compound; symmetry; functional; remark; result
lanthanum chromite; R-3c; PBEsol+SOC; not the ground state; total magnetic moment 3.00 μB/formula unit
F6Mn2Pb; P-31m; HLE17; other calculations of this phase find no net moment; total spin moment per formula unit 10.00 μB